{"formula": "Bi3Li2KSe6", "sg": "C2/m", "xc": "r2SCAN+rVV10", "K 3p orbital occupancy per atom": 6.0, "occupied K 3p band center relative to the valence band maximum [eV]": -13.10, "Bi 6s orbital occupancy per atom": 2.0, "occupied Bi 6s band center relative to the valence band maximum [eV]": -9.97, "Bi 6p orbital occupancy per atom": 2.3, "Se 4p orbital occupancy per atom": 4.8}